Q: What does r²SCAN+rVV10 give for orthorhombic W₂C(010)/orthorhombic Sr₂Si(100) (remark: this method failed a lab check: work of separation)?
A: The ideal work of separation is 2.35 J m⁻².